{"formula": "Mn2ScO6", "sg": "P-31m", "xc": "r2SCAN", "crystallographic density Dx [g/cm3]": 4.55, "energy above the convex hull of competing phases [meV atom⁻¹]": 69, "cohesive energy (E_coh) [eV atom⁻¹]": 5.42, "DOS(EF) [per eV per atom]": 0.67}
{"formula": "YHfN", "sg": "P-6m2", "xc": "SevenNet-l3i5 (machine-learned potential)", "ΔEf [eV atom⁻¹]": -1.00}
{"formula": "Y2MnIr4P3", "sg": "P-4m2", "xc": "r2SCAN", "ΔEf [eV atom⁻¹]": -1.05}
{"formula": "Tl3YAs2O6", "sg": "P-3m1", "xc": "r2SCAN", "me* (DOS) [m₀]": 6.7, "effective density of states in the conduction band at 300 K [per cm³]": 4.3e+20, "energy offset of the second conduction band from the first [eV]": 0.00, "hole effective mass mp* [m₀]": 1.2, "density of states effective mass of holes [m₀]": 3.7, "300 K effective density of valence-band states NV [per cm³]": 1.8e+20}
{"formula": "MgZr3N", "sg": "C2/m", "xc": "r2SCAN", "zirconium 4d density of states at the Fermi energy per eV per zirconium atom": 0.78, "nitrogen 2p density of states at the Fermi energy per eV per nitrogen atom": 0.085}
{"formula": "AuCu5Sn2", "sg": "Amm2", "xc": "MACE-MPA-0 (machine-learned potential)", "arithmetic mean of the Voigt and Reuss shear moduli [GPa]": 23.25, "E_Hill [GPa]": 64.66, "Poisson's ratio νH in the Hill approximation": 0.391, "longitudinal sound speed in the polycrystalline material [km/s]": 3.583, "polycrystalline shear wave velocity [km/s]": 1.517, "Debye temperature ΘD from the average sound velocity [K]": 205.0}
{"formula": "Cu(BF4)2", "sg": "C2/m", "xc": "r²SCAN+U+rVV10", "local magnetic moment on Cu [μ_B]": 0.81}
{"formula": "periclase (MgO)", "case": "Sc_Mg–Sc_Mg", "xc": "HSE06", "complex binding energy (energy released on pairing) for Sc_Mg⁺ + Sc_Mg⁺ → (Sc_Mg–Sc_Mg)²⁺ [eV]": -0.49, "complex binding energy (energy released on pairing) for Sc_Mg⁰ + Sc_Mg⁺ → (Sc_Mg–Sc_Mg)⁺ [eV]": 0.66, "complex binding energy (energy released on pairing) for Sc_Mg⁰ + Sc_Mg⁰ → (Sc_Mg–Sc_Mg)⁰ [eV]": 0.87}
{"formula": "P4/mmm NbIr(101) on Pnma SrCaGe(001)", "xc": "r²SCAN+rVV10", "remark": "this method failed a lab check: work of separation", "work of separation W_sep [J m⁻²]": 1.96}
{"formula": "filled skutterudite CeFe4P12", "sg": "Im-3", "xc": "PBE+D3", "aggregate shear modulus [GPa]": 143, "polycrystalline elastic modulus E [GPa]": 337, "polycrystalline Poisson's ratio ν": 0.180, "elastic stiffness constant C11 [GPa]": 382, "elastic stiffness constant C12 [GPa]": 71.6, "elastic stiffness constant C13 [GPa]": 71.6}
{"formula": "RbDyS2(0001) [R-3m] on top of BaNiF6(11-20) [R-3m]", "xc": "r²SCAN+rVV10 with HSE06 band edges", "remark": "4f levels left out", "valence band offset Ev(RbDyS2) − Ev(BaNiF6) [eV]": 3.24, "conduction band offset Ec(RbDyS2) − Ec(BaNiF6) [eV]": 2.40}
{"formula": "SrLu2O4", "sg": "Pnma", "case": "electrons", "xc": "r²SCAN + SOC", "thermopower at 900 K for a doping level of 1e+18 cm⁻³ [uV/K]": -601, "thermopower at 900 K for a doping level of 1e+19 cm⁻³ [uV/K]": -403, "thermopower at 900 K for a doping level of 1e+20 cm⁻³ [uV/K]": -213, "thermopower at 900 K for a doping level of 1e+21 cm⁻³ [uV/K]": -64}
{"formula": "Ca2MgAu", "sg": "P4/mmm", "xc": "r2SCAN", "elastic tensor component C11 [GPa]": 64.4, "elastic tensor component C12 [GPa]": 24.9, "elastic tensor component C13 [GPa]": 28.3, "elastic tensor component C33 [GPa]": 34.3, "elastic tensor component C44 [GPa]": 27.0, "elastic tensor component C66 [GPa]": 16.1}
{"formula": "Sr2TeCl2", "sg": "R-3m", "xc": "r²SCAN+D3(BJ)", "hole conductivity effective mass (directional harmonic mean) [m₀]": 0.728, "arithmetic mean of the Voigt and Reuss shear moduli [GPa]": 9.84, "E_Hill [GPa]": 25.20, "elastic stiffness constant C11 [GPa]": 53.98, "elastic stiffness constant C12 [GPa]": 15.55}
{"formula": "WV4", "sg": "I4/m", "case": "+1% biaxial strain in the (001) plane", "xc": "r2SCAN", "calculated band-gap energy [eV]": 0.00}
{"formula": "Sc3As2Se", "sg": "Immm", "xc": "r2SCAN", "ρ(300 K) for 8 nm × 8 nm wire (r2SCAN, SOC-corrected where applicable) [μΩ-cm]": 29.9, "r2SCAN Drude scattering time τ of electrons at 300 K, including any SOC correction [fs]": 17.0, "phonon contribution to the resistivity at 77 K from Ziman's formula with the r2SCAN functional and any spin-orbit coupling (SOC) correction [μΩ-cm]": 1.80, "ħω_p (r2SCAN, incl. any SOC correction) [eV]": 4.13, "(1/ρ)(dρ/dT) of the phonon-limited resistivity at 300 K in r2SCAN with any SOC correction [% per K]": 0.383, "resistivity anisotropy ρ_max/ρ_min (r2SCAN, with any spin-orbit correction)": 1.07}